DFT results

According to r2SCAN, IrRhYSi2 (I-4m2) has a conventional cell volume (10 atoms) of 163.2 Å³.

According to PBE, face-centered cubic palladium has a conventional cell volume (4 atoms) of 61.30 Å³.